Zn<sub>4</sub>S<sub>2</sub>SeTe (P3m1)
functional: PET-OMat-S+D3(BJ) (machine-learned potential)
unit-cell volume: 178.6 Å³
number of atoms in the cell: 8

Ni<sub>8</sub>CN (P4/mmm)
functional: MACE-MPA-0 (machine-learned potential)
cell volume (Z = 1): 101.1 Å³
volume per atom: 10.11 Å³

Lu<sub>2</sub>GeO<sub>2</sub> (I4/mmm)
functional: r2SCAN
unit-cell volume (10 atoms): 178.1 Å³

NiPd (Pm-3m)
functional: EAM (force field)
conventional cell volume: 26.67 Å³
number of atoms in the cell: 2
volume per atom: 13.34 Å³

Ag<sub>10</sub>InSn (C2/m)
functional: r2SCAN
unit cell volume (24 atoms): 435.4 Å³
volume per atom: 18.14 Å³

SbNbO<sub>4</sub> (Cmmm)
functional: SevenNet-l3i5 (machine-learned potential)
volume of the unit cell (Z = 2): 166.3 Å³
volume per atom: 13.86 Å³

alpha-cristobalite silica (P4<sub>1</sub>2<sub>1</sub>2)
functional: WC
unit-cell volume (12 atoms): 178.7 Å³

In<sub>2</sub>AgAu<sub>3</sub>Sn<sub>3</sub> (P3m1)
functional: r²SCAN+rVV10
unit-cell volume (Z = 1): 208.8 Å³

Ba<sub>2</sub>AlGa<sub>3</sub>O<sub>8</sub> (P1)
functional: HSE06
cell volume: 219.7 Å³
number of formula units Z: 1
volume per atom: 15.69 Å³

ordered Ga<sub>0.25</sub>Al<sub>0.75</sub>N (I-42m)
functional: PET-OMat-S (machine-learned potential)
cell volume (16 atoms): 174.8 Å³

Na<sub>5</sub>Ni<sub>2</sub>Sn<sub>5</sub>As<sub>6</sub> (P3m1)
functional: r2SCAN
cell volume (Z = 1): 432.5 Å³

AuAsS (Pnma)
functional: PBEsol
volume of the conventional unit cell (12 atoms): 268.2 Å³

Ag2CuCoO4 (P2/m)
functional: r2SCAN
unit-cell volume: 90.08 Å³
number of formula units Z: 1
volume per atom: 11.26 Å³

Cs<sub>2</sub>TiBrI<sub>5</sub> (I4mm)
functional: PET-OMAD-S (machine-learned potential)
cell volume: 707.3 Å³
number of formula units Z: 2

PtGe6S2Se5 (C2/m)
functional: PBEsol
conventional cell volume (28 atoms): 578.8 Å³

Ba4CeMn3O12 (R-3m)
functional: r²SCAN+U
volume of the unit cell (hexagonal axes): 842.4 Å³
number of formula units Z: 3

orthorhombic calcium silicon nitride
functional: vdW-DF-cx
unit cell volume (Z = 16): 769.3 Å³
volume per atom: 12.02 Å³

SrMg4Si (Cmcm)
functional: r2SCAN
cell volume: 585.1 Å³
number of atoms in the cell: 24

VZn<sub>5</sub> (Cmmm)
functional: r2SCAN
unit-cell volume: 168.5 Å³
number of atoms in the cell: 12

RhNi<sub>2</sub>Zn<sub>3</sub> (P4/mmm)
functional: MACE-MPA-0 (machine-learned potential)
volume of the unit cell: 76.22 Å³
number of atoms in the cell: 6

Pd<sub>8</sub>Si<sub>3</sub>Ge (I4mm)
functional: r2SCAN
conventional cell volume: 355.7 Å³
number of formula units Z: 2

Zn3Sn3Sb5P (Cm)
functional: PBEsol
remark: doubtful: it relaxed to a cell whose proportions differ from the given one's by over 8%
cell volume V (24 atoms): 699.9 Å³

InScSeTe<sub>2</sub> (R-3m)
functional: rVV10
unit cell volume (hexagonal axes, 30 atoms): 893.9 Å³

BaHfS3 (Cmmm)
functional: r²SCAN+SOC
volume of the conventional unit cell: 500.2 Å³
number of formula units Z: 4

Ra<sub>2</sub>LuMoO<sub>6</sub> (Immm)
functional: r²SCAN+U
unit cell volume: 299.2 Å³
number of atoms in the cell: 20
volume per atom: 14.96 Å³

SnGeSi (P-3m1)
functional: AM05
conventional cell volume: 154.1 Å³
number of atoms in the cell: 6

Bi<sub>2</sub>Ge<sub>2</sub>Se<sub>5</sub> (P-3m1)
functional: r²SCAN+rVV10
unit cell volume (9 atoms): 233.0 Å³

Na2Au2TeSe (P4mm)
functional: PBE
volume of the unit cell: 144.7 Å³
number of atoms in the cell: 6

Sr<sub>2</sub>FeGe<sub>2</sub>O<sub>7</sub> (P-42<sub>1</sub>m)
functional: PBE+U
cell volume: 376.6 Å³
number of formula units Z: 2

Mg2ZnCdCl8 (P-1)
functional: PBE+D3(BJ)
unit cell volume (12 atoms): 273.6 Å³

NaTl<sub>2</sub>CuS<sub>2</sub> (P-4m2)
functional: r2SCAN
unit-cell volume: 138.1 Å³
number of formula units Z: 1

zinc disulfate (C2)
functional: r2SCAN
cell volume: 297.2 Å³
number of formula units Z: 2
volume per atom: 14.86 Å³